Within r²SCAN, K2NiF4-type HfSr2O4 is found to have a unit cell volume (Z = 2) of 213.2 Å³.